Simulation summary

Ag7Ni2Sn3 [P3m1] by DFT (PBEsol) → volume of the unit cell 212.0 Å³, number of atoms in the cell 12, volume per atom 17.67 Å³
UFeSi [Pnma] by MACE-MPA-0 (machine-learned potential) → volume of the unit cell (12 atoms) 183.5 Å³